{"compound": "Al3LaNi", "space_group": "I4mm, no. 107", "method": "r2SCAN", "E above hull [meV atom⁻¹]": 46, "cohesive energy [eV atom⁻¹]": 4.44, "total density of states (TDOS) at EF [per eV per atom]": 0.52, "γ_bare [mJ/(mol K²)]": 6.15, "crystal density [g/cm³]": 4.80}
{"compound": "chalcopyrite As2BeSn", "space_group": "I-42d, no. 122", "method": "r2SCAN+rVV10, harmonic, at constant volume", "harmonic heat capacity CV at 298 K (r2SCAN) [J/(mol K)]": 86.8}
{"compound": "NNiSiY", "space_group": "P4/nmm, no. 129", "system": "on the lattice of LaNiSiN", "method": "PBEsol+DMFT", "electronic specific-heat coefficient γ [mJ/(mol K²)]": 4.768}
{"compound": "La4Ge3Si", "space_group": "Pmm2", "method": "r2SCAN", "E above hull [meV atom⁻¹]": 23, "cohesive energy [eV atom⁻¹]": 4.90, "total density of states (TDOS) at EF [per eV per atom]": 0.52, "γ_bare [mJ/(mol K²)]": 9.84, "crystal density [g/cm³]": 6.22}
{"compound": "YCu2Si2", "space_group": "I4/mmm", "method": "r2SCAN", "E above hull [meV atom⁻¹]": 0.0, "cohesive energy [eV atom⁻¹]": 4.88, "total density of states (TDOS) at EF [per eV per atom]": 0.23, "γ_bare [mJ/(mol K²)]": 2.75, "crystal density [g/cm³]": 5.80}
{"compound": "Nb5O8Sr", "space_group": "P4/m, no. 83", "method": "r2SCAN", "E above hull [meV atom⁻¹]": 3, "cohesive energy [eV atom⁻¹]": 6.74, "total density of states (TDOS) at EF [per eV per atom]": 0.13, "γ_bare [mJ/(mol K²)]": 4.2, "crystal density [g/cm³]": 6.39}
{"compound": "ordered Ta0.375Nb0.625", "space_group": "P4/mmm, no. 123", "method": "r2SCAN", "E above hull [meV atom⁻¹]": 7, "cohesive energy [eV atom⁻¹]": 7.00, "total density of states (TDOS) at EF [per eV per atom]": 1.40, "γ_bare [mJ/(mol K²)]": 3.29, "crystal density [g/cm³]": 11.59, "formation energy per atom including spin-orbit coupling [eV atom⁻¹]": 0.000}
{"compound": "CoPt4", "space_group": "I4/mmm, no. 139", "method": "r2SCAN", "E above hull [meV atom⁻¹]": 31, "cohesive energy [eV atom⁻¹]": 5.57, "total density of states (TDOS) at EF [per eV per atom]": 1.04, "γ_bare [mJ/(mol K²)]": 12.25, "crystal density [g/cm³]": 19.18, "formation energy per atom including spin-orbit coupling [eV atom⁻¹]": -0.075}
{"compound": "B2Ga3Ru4", "space_group": "P4/mmm, no. 123", "method": "r2SCAN", "E above hull [meV atom⁻¹]": 66, "cohesive energy [eV atom⁻¹]": 5.44, "total density of states (TDOS) at EF [per eV per atom]": 0.26, "γ_bare [mJ/(mol K²)]": 5.49, "crystal density [g/cm³]": 9.88}
{"compound": "CuInMgTi", "system": "(110) slab, about 11 Å thick", "method": "PBEsol+DMFT", "electronic specific-heat coefficient γ [mJ/(mol K²)]": 15.780}
{"compound": "RuRh3", "space_group": "R-3m", "system": "spin-orbit: if heavy", "method": "r2SCAN with the coupling to phonons", "Sommerfeld constant from r2SCAN with any spin-orbit coupling correction included [mJ/(mol K²)]": 15.52, "experiment": "Rh0.75Ru0.25 (alloy, Fm-3m): Sommerfeld coefficient 4.385 mJ/(mol K²) (low-temperature specific heat)"}
{"compound": "La7Ga3N2", "space_group": "Cmmm", "method": "r2SCAN", "E above hull [meV atom⁻¹]": 65, "cohesive energy [eV atom⁻¹]": 4.65, "total density of states (TDOS) at EF [per eV per atom]": 0.69, "γ_bare [mJ/(mol K²)]": 19.6, "crystal density [g/cm³]": 6.39}
{"compound": "Mn4Si4Ti3", "space_group": "Immm, no. 71", "method": "r2SCAN", "E above hull [meV atom⁻¹]": 90, "cohesive energy [eV atom⁻¹]": 4.67, "total density of states (TDOS) at EF [per eV per atom]": 0.38, "γ_bare [mJ/(mol K²)]": 9.9, "crystal density [g/cm³]": 5.22}
{"compound": "CaPd7", "space_group": "Fm-3m, no. 225", "method": "r2SCAN", "E above hull [meV atom⁻¹]": 4, "cohesive energy [eV atom⁻¹]": 4.13, "total density of states (TDOS) at EF [per eV per atom]": 1.44, "γ_bare [mJ/(mol K²)]": 27.20, "crystal density [g/cm³]": 10.32}
{"compound": "La2MgN2", "space_group": "I4/mmm, no. 139", "method": "r2SCAN", "E above hull [meV atom⁻¹]": 66, "cohesive energy [eV atom⁻¹]": 4.99, "total density of states (TDOS) at EF [per eV per atom]": 0.34, "γ_bare [mJ/(mol K²)]": 4.00, "crystal density [g/cm³]": 5.62}
{"compound": "Nb3S6Sb", "space_group": "R3m, no. 160", "method": "PET-OMat, harmonic, on a structure that the potential relaxed and DFT didn't", "first phononic band gap edge ratio from a machine-learned interatomic potential (upper/lower, 1 when there is no gap)": 1.31, "EZP (ML potential) [meV atom⁻¹]": 44.6, "vibrational entropy at 298 K by a learned potential [J/(mol K)]": 260}
{"compound": "In8PtSc2", "space_group": "P4/mmm, no. 123", "method": "r2SCAN", "E above hull [meV atom⁻¹]": 17, "cohesive energy [eV atom⁻¹]": 3.43, "total density of states (TDOS) at EF [per eV per atom]": 0.39, "γ_bare [mJ/(mol K²)]": 10.0, "crystal density [g/cm³]": 8.08, "formation energy per atom including spin-orbit coupling [eV atom⁻¹]": -0.436}
{"compound": "AsGaSZn", "space_group": "Pmn21, no. 31", "method": "r2SCAN+rVV10, harmonic, at constant volume", "harmonic heat capacity CV at 298 K (r2SCAN) [J/(mol K)]": 91.2}
{"compound": "1T-NbTe2", "space_group": "P-3m1, no. 164", "method": "PBEsol+DMFT", "electronic specific-heat coefficient γ [mJ/(mol K²)]": 5.568, "experiment": "NbTe2 (C2/m): Sommerfeld coefficient 3 mJ/(mol K²)"}
{"compound": "PdAu2", "space_group": "R-3m", "system": "(11-20) surface, 7.1 Å film", "method": "PBEsol+DMFT", "remark": "doubtful: the k-mesh, or the interpolation on it, may be too coarse", "electronic specific-heat coefficient γ [mJ/(mol K²)]": 2.910}
{"compound": "NbTiZn4", "space_group": "F-43m, no. 216", "system": "-4.5% biaxial strain in the (001) plane", "method": "PBEsol+DMFT", "electronic specific-heat coefficient γ [mJ/(mol K²)]": 16.458}
{"compound": "PdPt5Zn2", "space_group": "Pbam, no. 55", "method": "r2SCAN", "E above hull [meV atom⁻¹]": 12, "cohesive energy [eV atom⁻¹]": 4.79, "total density of states (TDOS) at EF [per eV per atom]": 0.98, "γ_bare [mJ/(mol K²)]": 18.48, "crystal density [g/cm³]": 17.08, "formation energy per atom including spin-orbit coupling [eV atom⁻¹]": -0.339}
{"compound": "FeHf2V3", "space_group": "P63/mmc, no. 194", "system": "(10-10) slab, 4.4 Å film", "method": "PBEsol+DMFT", "electronic specific-heat coefficient γ [mJ/(mol K²)]": 36.462}
{"compound": "BeCdSi2P4", "space_group": "I-4", "method": "PBEsol", "lowest Γ-point phonon frequency excluding acoustic modes (imaginary reported as negative) [1/cm]": 100.9, "average ε∞": 10.72, "coefficient of linear expansion at 300 K averaged over the three principal axes [10⁻⁶/K]": 4.103, "macroscopic Grüneisen parameter at 300 K": 0.610, "constant-pressure heat capacity (Cp) at 300 K [J/(mol K)]": 162.40, "entropy at 298.15 K [J/(mol K)]": 172.56}
{"compound": "Ag2PO4", "space_group": "P21/m", "method": "r2SCAN", "E above hull [meV atom⁻¹]": 106, "cohesive energy [eV atom⁻¹]": 4.16, "total density of states (TDOS) at EF [per eV per atom]": 0.25, "γ_bare [mJ/(mol K²)]": 4.20, "crystal density [g/cm³]": 4.89}
{"compound": "H4SrTi", "space_group": "R-3m, no. 166", "system": "at 6 GPa", "method": "PBEsol+DMFT", "electronic specific-heat coefficient γ [mJ/(mol K²)]": 6.768}
{"compound": "InAlN2", "space_group": "Pmm2", "method": "PET-OMAD-S (machine-learned potential)", "lowest Γ-point phonon frequency excluding acoustic modes (imaginary reported as negative) [1/cm]": 76.68, "coefficient of linear expansion at 300 K averaged over the three principal axes [10⁻⁶/K]": 3.011, "macroscopic Grüneisen parameter at 300 K": 0.638, "constant-pressure heat capacity (Cp) at 300 K [J/(mol K)]": 71.04, "entropy at 298.15 K [J/(mol K)]": 70.32}
{"compound": "hexagonal PRuZr", "method": "r2SCAN", "heat capacity per unit mass at 300 K [J/g·K]": 0.314, "electronic heat capacity [J/(mol K)]": 1.2}
{"compound": "a-Ti0.53Nb0.37La0.1Ox", "method": "r2SCAN+rVV10", "remark": "a learned potential made the glass", "vibrational contribution to the entropy at 300 K [k_B per atom]": 2.26, "ZPVE [meV atom⁻¹]": 71.8}
{"compound": "NiO4Pt", "space_group": "Cmmm, no. 65", "method": "r2SCAN+U", "E above hull [meV atom⁻¹]": 40, "total density of states (TDOS) at EF [per eV per atom]": 0.05, "γ_bare [mJ/(mol K²)]": 0.78, "crystal density [g/cm³]": 8.43, "formation energy per atom including spin-orbit coupling [eV atom⁻¹]": -0.757}
{"compound": "Co2FeNi", "space_group": "Cmme, no. 67", "method": "r2SCAN", "E above hull [meV atom⁻¹]": 84, "cohesive energy [eV atom⁻¹]": 4.73, "total density of states (TDOS) at EF [per eV per atom]": 0.54, "γ_bare [mJ/(mol K²)]": 5.12, "crystal density [g/cm³]": 8.78}
{"compound": "LiPtAl2", "space_group": "Fm-3m", "method": "r2SCAN", "E above hull [meV atom⁻¹]": 0.0, "cohesive energy [eV atom⁻¹]": 4.50, "total density of states (TDOS) at EF [per eV per atom]": 0.23, "γ_bare [mJ/(mol K²)]": 2.20, "crystal density [g/cm³]": 7.69, "formation energy per atom including spin-orbit coupling [eV atom⁻¹]": -0.884}